With GGA-PBEsol, we obtain for In4Ga3P6As (No. 160) a unit cell volume (hexagonal axes) of 985.7 Å³ and a number of atoms in the cell of 42.